| crystal | symmetry | system | functional | ΔM_tot per vacancy [μ_B] |
|---|---|---|---|---|
| BaIrO4 | P-1 | neutral oxygen vacancy defect (Vac_O) | r2SCAN meta-GGA | 2 |
| PtSnO4 | I4_1md | neutral oxygen vacancy defect (Vac_O) | r2SCAN meta-GGA | 0.00 |
| Mn2Fe(CN)6 | P-31m | neutral manganese vacancy defect (Vac_Mn) | r2SCAN meta-GGA | 3 |
| NaNbMo3Se6S2 | P6_3/mmc | neutral selenium vacancy defect (Vac_Se) | r²SCAN+rVV10 | 0.00 |
| V3SiN | Cmcm | neutral nitrogen vacancy defect (Va_N) | DFT (PBEsol) | 0.00 |
| ZrCoGa | Imma | neutral Zr vacancy | r2SCAN meta-GGA | 0.44 |